compound & space group & theory & conventional cell volume [Å³] & number of formula units Z \\
\hline
tetragonal HfIn$_2$Al & #119 & DFT-r2SCAN & 163.2 & 2 \\